NaAm2S3 (Immm, orthorhombic)
functional: hybrid DFT (HSE06)
theoretical VBM–CBM gap: 0.00 eV

Sn2SeSO10 (C2)
functional: hybrid DFT (HSE06)
theoretical VBM–CBM gap: 4.27 eV

Ge3Si (C2/m, monoclinic), uniaxially strained by +1% along [100]
functional: HSE06@PBE
theoretical VBM–CBM gap: 0.89 eV

SrCuS2O6 (P21)
functional: DFT (r2SCAN)
theoretical VBM–CBM gap: 0.00 eV

Sr2Lu2O5 (Pbam, orthorhombic)
functional: DFT (r2SCAN)
theoretical VBM–CBM gap: 3.65 eV

CaHfN2 (R-3m, rhombohedral), ordered variant in R-3m
functional: hybrid DFT (HSE06)
theoretical VBM–CBM gap: 1.49 eV

Sr2Ir4GaGe3 (P-4m2, tetragonal)
functional: DFT (r2SCAN)
theoretical VBM–CBM gap: 0.00 eV

Ca2BiI (R-3m, rhombohedral)
functional: MS0
theoretical VBM–CBM gap: 1.29 eV

K4H2ClBr (P2/m), at 4 GPa
functional: GW (G₀W₀@r2SCAN)
theoretical VBM–CBM gap: 7.01 eV

Ga3O3N (Pm, monoclinic)
functional: hybrid DFT (HSE06)
theoretical VBM–CBM gap: 2.54 eV

zinc-blende BeS (F-43m), -3% biaxial strain in the (001) plane
functional: MS-PBEl
theoretical VBM–CBM gap: 3.33 eV
measured: unstrained BeS (F-43m): band gap 5.5 eV

Mn3OF5 (Cmmm, orthorhombic)
functional: hybrid DFT (HSE06)
theoretical VBM–CBM gap: 0.00 eV